Within DFT-PBEsol, InGaS3 (C2/m) is found to have a unit-cell volume of 420.0 Å³, a number of formula units Z of 4 and a volume per atom of 21.00 Å³.

Within DFT-r2SCAN, L12 Pt3Al is found to have a unit-cell volume (Z = 1) of 58.89 Å³ and a volume per atom of 14.72 Å³.

alpha-Co2SiO4 was studied in r²SCANh, where its unit-cell volume equals 292.0 Å³, its number of formula units Z equals 4 and its volume per atom equals 10.43 Å³.

Within DFT-r2SCAN, W5Nb3 (P-4m2) is found to have a unit-cell volume of 135.6 Å³, a number of atoms in the cell of 8 and a volume per atom of 16.96 Å³.

ScTa3 (Pm) was studied in DFT-r2SCAN, where its unit-cell volume (60 atoms) equals 1157 Å³.

Within rev-vdW-DF2, Zr2HfS4Se2 (Cm) is found to have a unit-cell volume of 418.4 Å³, a number of atoms in the cell of 18 and a volume per atom of 23.25 Å³.

YMg2PaS6 (R3) was studied in DFT-r2SCAN, where its unit-cell volume (hexagonal axes, 30 atoms) equals 691.2 Å³.

Within PW91, TiSi (Cmmm) is found to have a unit-cell volume (Z = 2) of 58.60 Å³.